Y3Pt2Sn4 [C2/m, No. 12] by r2SCAN meta-GGA -> real part of the relative permittivity at 633 nm 1.3, ε″(633 nm) 16
ScPd6Sb2 [C2/m] by r2SCAN meta-GGA -> real part of the relative permittivity at 633 nm -1.1, ε″(633 nm) 16
Mg2AgAu3 [P4/mmm, No. 123] by r2SCAN meta-GGA -> real part of the relative permittivity at 633 nm -25, ε″(633 nm) 11
Zr5SiBi3 [P6_3/mcm, No. 193] by r2SCAN meta-GGA -> real part of the relative permittivity at 633 nm -1.4, ε″(633 nm) 19
Fe2In2O7 [Fd-3m, No. 227] by r²SCAN+U -> real part of the relative permittivity at 633 nm 4.7, ε″(633 nm) 4.3
SrAgAu2Zn [I-4m2, No. 119] by r2SCAN meta-GGA -> real part of the relative permittivity at 633 nm -12, ε″(633 nm) 8.7
SrAgAuGa2 [Imm2, No. 44] by r2SCAN meta-GGA -> real part of the relative permittivity at 633 nm -9.9, ε″(633 nm) 26
KPdSn [C2/m, No. 12] by r2SCAN meta-GGA -> real part of the relative permittivity at 633 nm -2.6, ε″(633 nm) 13
Sr2Rh3CuSn4 [P-4m2, No. 115] by r2SCAN meta-GGA -> real part of the relative permittivity at 633 nm -6.1, ε″(633 nm) 11
Ca3Mg7Cu2 [R-3m] by r2SCAN meta-GGA -> real part of the relative permittivity at 633 nm -14, ε″(633 nm) 6.1
Ca12Bi4N3S [Im-3m] by r²SCAN+rVV10 -> real part of the relative permittivity at 633 nm 10, ε″(633 nm) 1.6
Hf4GaC2Se [P-6m2, No. 187] by r2SCAN meta-GGA -> real part of the relative permittivity at 633 nm 1.8, ε″(633 nm) 18
AgAu6Bi [P4/mmm, No. 123] by r2SCAN meta-GGA -> real part of the relative permittivity at 633 nm -17, ε″(633 nm) 16
Pt6Cu5P [C2/m] by r2SCAN meta-GGA -> real part of the relative permittivity at 633 nm -3.0, ε″(633 nm) 23
ZrPt4 [Imma, No. 74] by r2SCAN meta-GGA -> real part of the relative permittivity at 633 nm 3.3, ε″(633 nm) 32
CaNb2Ga4 [I4/mmm, No. 139] by r2SCAN meta-GGA -> real part of the relative permittivity at 633 nm 5.9, ε″(633 nm) 16
La2AuAl6Si4 [R-3m, No. 166] by r2SCAN meta-GGA -> real part of the relative permittivity at 633 nm 8.4, ε″(633 nm) 17
Sr3Pt2Sn3 [C2/m, No. 12] by r2SCAN meta-GGA -> real part of the relative permittivity at 633 nm -3.0, ε″(633 nm) 12
La2Pt2Cu [C2/m] by r2SCAN meta-GGA -> real part of the relative permittivity at 633 nm -0.10, ε″(633 nm) 14
Ac2H5 [I41/amd] by r2SCAN meta-GGA -> real part of the relative permittivity at 633 nm 4.1, ε″(633 nm) 6.2
Gd3ZnO [Pm-3m, No. 221] by r2SCAN meta-GGA -> real part of the relative permittivity at 633 nm -0.98, ε″(633 nm) 17
NiPt5 [P4/mmm, No. 123] by r2SCAN meta-GGA -> real part of the relative permittivity at 633 nm -20, ε″(633 nm) 23
Sr2Mg15Zn2 [R-3m, No. 166] by r2SCAN meta-GGA -> real part of the relative permittivity at 633 nm -24, ε″(633 nm) 17
Hf9Mo4B [P6_3/mmc, No. 194] by r2SCAN meta-GGA -> real part of the relative permittivity at 633 nm 3.8, ε″(633 nm) 27
CuAuAl [I4mm, No. 107] by r2SCAN meta-GGA -> real part of the relative permittivity at 633 nm -12, ε″(633 nm) 18
LaNi2Ga2 [P4/nmm, No. 129] by r2SCAN meta-GGA -> real part of the relative permittivity at 633 nm -7.6, ε″(633 nm) 17
ZrNi2Ge2 [P4/nmm, No. 129] by r2SCAN meta-GGA -> real part of the relative permittivity at 633 nm 3.6, ε″(633 nm) 22
Sc8As3Te4Se [R-3m, No. 166] by r2SCAN meta-GGA -> real part of the relative permittivity at 633 nm 4.6, ε″(633 nm) 7.2
KAu4In2 [I4/mcm] by r2SCAN meta-GGA -> real part of the relative permittivity at 633 nm -2.8, ε″(633 nm) 12
Sr2CuZn4Ga3 [P-4m2, No. 115] by r2SCAN meta-GGA -> real part of the relative permittivity at 633 nm -5.0, ε″(633 nm) 18
La2PtIn3 [P63/mmc] by r2SCAN meta-GGA -> real part of the relative permittivity at 633 nm -0.11, ε″(633 nm) 25
Ca2Ni3Ge [R-3m] by r2SCAN meta-GGA -> real part of the relative permittivity at 633 nm -7.7, ε″(633 nm) 9.9